monoclinic Cs3LaPu2Te6 [C2/m] | r²SCAN+rVV10 | effective mass of electrons: 28.00 m_e
rhombohedral LaFeO3 [R-3c], AFM ↑↓↑↓ | r2SCAN (remark: doubtful) | energy relative to the FM-initialized state: -318.6 meV per Fe atom
monoclinic KBC3F5 [P21/c] | r2SCAN | effective mass of electrons: 7.30 m_e
tetragonal HgCdTe2 [P-4m2], hole carriers | HSE06 + spin-orbit coupling | 900 K Seebeck coefficient when doped to 1e+18 carriers per cubic centimeter: -16 uV/K | 900 K Seebeck coefficient when doped to 1e+19 carriers per cubic centimeter: 371 uV/K | 900 K Seebeck coefficient when doped to 1e+20 carriers per cubic centimeter: 210 uV/K | 900 K Seebeck coefficient when doped to 1e+21 carriers per cubic centimeter: 81 uV/K
monoclinic RbNaLi6Si2O8 [C2/m], mobile electrons | HSE06 + spin-orbit coupling | 300 K Seebeck coefficient when doped to 1e+18 carriers per cubic centimeter: -411 uV/K | 300 K Seebeck coefficient when doped to 1e+19 carriers per cubic centimeter: -220 uV/K | 300 K Seebeck coefficient when doped to 1e+20 carriers per cubic centimeter: -72 uV/K
rhombohedral Ni6Pt12Cu [R-3] | r2SCAN | average partial charge on nickel by Bader partitioning: 0.46 e | average partial charge on platinum by Bader partitioning: -0.27 e | average partial charge on copper by Bader partitioning: 0.46 e
tetragonal Mg2SnSiP4 [I-4], P vacancy | r²SCAN with HSE06 band edges | PL band width W(300 K) for hole capture by the 0 state: 0.32 eV
monoclinic SrCa4P8 [C2/m], C substitutional on P, lattice site 4i, frac. coords [0.45, 0, 0.34] | HSE06 | transition level (+3/+1) above E_v: 0.28 eV | transition level (+3/+1) below E_c: 1.59 eV | donor level (+1/0) above E_v: 0.41 eV | donor level (+1/0) below E_c: 1.46 eV | acceptor level (0/-1) above E_v: 0.70 eV | acceptor level (0/-1) below E_c: 1.17 eV